## beta-mercury sulfide
r2SCAN results
unit cell volume: 210.7 Å³
number of atoms in the cell: 8
volume per atom: 26.34 Å³

## tungsten disilicide (No. 225)
PBEsol results
conventional cell volume (12 atoms): 199.2 Å³

## Pt2Co3Si5 (No. 123)
HSE06 results
cell volume (10 atoms): 118.3 Å³

## Ru3Re (No. 194)
r2SCAN results
cell volume V (Z = 2): 110.0 Å³

## SnCuEuGe24Si32P5 (No. 1)
r2SCAN results
volume of the conventional unit cell: 1361 Å³
number of formula units Z: 1
volume per atom: 21.26 Å³

## ZrSi3C4 (No. 160)
RPBE results
cell volume (hexagonal axes): 291.6 Å³
number of atoms in the cell: 24

## Ta2Bi2O (P1)
r²SCAN+rVV10 results
cell volume V: 1851 Å³
number of atoms in the cell: 80

## PbAgOBr (No. 129)
r²SCAN+rVV10 results
volume of the conventional unit cell: 211.4 Å³
number of formula units Z: 2

## diiridium phosphide (No. 225)
PBEsol results
unit-cell volume: 169.3 Å³
number of atoms in the cell: 12

## cobalt disilicide (No. 139)
PBEsol results
cell volume V: 70.21 Å³
number of atoms in the cell: 6

## Zn3HgCd2Te6 (No. 156)
Stillinger-Weber (force field) results
unit cell volume (Z = 1): 371.7 Å³

## Sn2Ge4Se3Te3 (No. 8)
SevenNet-l3i5 (machine-learned potential) results
cell volume V (24 atoms): 665.3 Å³